[mBJ] monoclinic Cd3V2O8 (C2/m): calculated TB-mBJ direct–fundamental bandgap difference ΔEg = 0.07 eV
[mBJ] orthorhombic PbCd2O4 (Pbam): calculated TB-mBJ direct–fundamental bandgap difference ΔEg = 0.10 eV
[mBJ] orthorhombic AgBiSBr2 (Cmcm): calculated TB-mBJ direct–fundamental bandgap difference ΔEg = 0.00 eV